{"compound": "Ni3La4O8", "space_group": "I4/mmm", "method": "MACE-MPA-0 (machine-learned potential)", "lowest optical-branch frequency at the BZ center (negative for an imaginary mode) [cm⁻¹]": -73.20}
{"compound": "CrPt2O7", "space_group": "P2_1/c", "method": "r2SCAN+rVV10", "remark": "the magnetic order is undecided", "site magnetic moment (max.) [μB]": 1.88, "magnetisation μ_0M [T]": 0.11, "Fermi-level spin polarization magnitude [%]": 100, "energy of the lowest non-ferromagnetic order relative to the ferromagnetic state [meV per magnetic atom]": 1}